With r2SCAN+DMFT at 600 K, we obtain for Ruddlesden–Popper V2Sr3O7 (double counting: following, bands: r2scan, kelvin: 600) a change in resistivity ρ on lowering the assumed scattering rate from Γ to Γ/10 of 65 %.
With r2SCAN+DMFT at 600 K with a fixed double counting, we obtain for Fe6Si2B in P-62m, no. 189 a change in resistivity ρ on lowering the assumed scattering rate from Γ to Γ/10 of 6 % and a paramagnetic DMFT electronic thermal conductivity at 600 K of 11.5 W m-1 K-1.
With PBEsol+DMFT at 600 K, we obtain for Mn2Cu3Ba4O4S4 in Ibam, no. 72 a change in resistivity ρ on lowering the assumed scattering rate from Γ to Γ/10 of 84 %.
With r2SCAN+DMFT at 600 K, we obtain for Ru2O3F in Amm2, no. 38 (double counting: following, bands: r2scan, kelvin: 600) a change in resistivity ρ on lowering the assumed scattering rate from Γ to Γ/10 of 67 %.
With r2SCAN+DMFT at 600 K with a fixed double counting, we obtain for In10CdCo5 in P2/m, no. 10 a change in resistivity ρ on lowering the assumed scattering rate from Γ to Γ/10 of 50 %.